{"formula": "B1 lanthanum monotelluride", "case": "hydrogen at an interstitial site", "xc": "r2SCAN", "binding energy Eb of one inserted H atom [eV]": 0.37, "change in cell volume induced by one extra hydrogen atom [Å3]": 2.8, "change in the cell's net magnetic moment due to a single hydrogen interstitial [Bohr magnetons]": 0.00}